First-principles data

Task: estimate the r²SCAN result for Cr1 Mg6 N8 W1 (Cm).
Answer: volume of the conventional unit cell (32 atoms) 382.2 Å³

Task: estimate the r²SCAN result for La3 N2 Sb1 (Pmmn).
Answer: volume of the conventional unit cell (Z = 2) 295.2 Å³ and volume per atom 24.60 Å³

Task: estimate the r²SCAN result for B1 HfN.
Answer: volume of the conventional unit cell (8 atoms) 92.67 Å³

Q: What does MACE-MPA-0 (machine-learned potential) give for Li5BiO5 (C2/m)?
A: The volume of the conventional unit cell is 244.3 Å³ and the number of formula units Z is 2.

Task: estimate the HSEsol result for Cl1 Mo1 Na3 O4 (P4/nmm).
Answer: volume of the conventional unit cell (Z = 2) 291.8 Å³

Q: What does r²SCAN give for O6 Ta1 Ti2 (P-31m)?
A: The volume of the conventional unit cell (Z = 1) is 95.76 Å³.

Task: estimate the BEEF-vdW result for LiMnBiO (Pmma).
Answer: volume of the conventional unit cell (8 atoms) 144.3 Å³

Q: What does r²SCAN give for Al1 Ge5 Mn6 Sc1 (P-6m2)?
A: The volume of the conventional unit cell (13 atoms) is 189.9 Å³.

Q: What does r²SCAN give for Au1 C2 N2 Na1 (R-3m)?
A: The volume of the conventional unit cell (hexagonal axes, 18 atoms) is 302.8 Å³.

Task: estimate the r2SCAN+rVV10 result for Ca2 Ga1 Si3 (P3m1).
Answer: volume of the conventional unit cell 124.0 Å³ and number of atoms in the cell 6

Q: What does PBEsol give for Ag2 Be1 Ge1 Te4 (Fmm2)?
A: The volume of the conventional unit cell (32 atoms) is 897.3 Å³.

Task: estimate the HSE06 result for Ga2 Ni1 V1 (P4/mmm).
Answer: volume of the conventional unit cell 51.33 Å³ and number of atoms in the cell 4

Q: What does MACE-MPA-0 (machine-learned potential) give for CaMnAsBi (I4/mmm)?
A: The volume of the conventional unit cell is 398.9 Å³, the number of atoms in the cell is 16 and the volume per atom is 24.93 Å³.

Task: estimate the PBEsol result for Mn1 O2 (Pnnm).
Answer: volume of the conventional unit cell 54.19 Å³ and number of atoms in the cell 6

Q: What does r²SCAN give for Ir1 Rh1 Te4 (Pmn21)?
A: The volume of the conventional unit cell is 292.9 Å³, the number of atoms in the cell is 12 and the volume per atom is 24.41 Å³.

Q: What does MACE-MPA-0 (machine-learned potential) give for Al2 Ga4 N3 P1 Sb2 (Pm)?
A: The volume of the conventional unit cell (Z = 1) is 232.2 Å³.

Task: estimate the r2SCAN+SOC result for Al6 Nb1 W1 (P4/mmm).
Answer: volume of the conventional unit cell 122.5 Å³ and number of formula units Z 1

Task: estimate the r²SCAN result for Al3 Co1 Fe1 (P4mm).
Answer: volume of the conventional unit cell 123.2 Å³ and number of formula units Z 2

Q: What does r2SCAN+rVV10 give for Ge2 Os1 (C2/m)?
A: The volume of the conventional unit cell is 186.7 Å³ and the number of atoms in the cell is 12.

Q: What does r2SCAN+rVV10 give for Pb1 Ta11 W5 (P4/nmm)?
A: The volume of the conventional unit cell is 607.9 Å³ and the number of formula units Z is 2.

Task: estimate the PBEsol result for La2 O6 Ti1 V1 (Fm-3m) (remark: doubtful).
Answer: volume of the conventional unit cell 467.4 Å³ and number of formula units Z 4

Task: estimate the r2SCAN+D4 result for Li2 O11 V4 (C2).
Answer: volume of the conventional unit cell 383.2 Å³ and number of formula units Z 2

Q: What does PET-OMat-S (machine-learned potential) give for K4 Ni1 Pd1 Te4 (C2/m)?
A: The volume of the conventional unit cell is 654.3 Å³, the number of atoms in the cell is 20 and the volume per atom is 32.71 Å³.

Task: estimate the r²SCAN result for Nb3 O8 Sr2 (C2/m).
Answer: volume of the conventional unit cell 372.6 Å³, number of atoms in the cell 26 and volume per atom 14.33 Å³